DFT results

Q: What does DD-RSH-CAM give for O at the P position in cubic In$_8$As$_7$P (F-43m, No. 216) (remark: further charges may be stable)?
A: The (0/+) thermodynamic transition level above the valence band edge is 0.58 eV and the donor ionization energy (0/+) is 0.00 eV.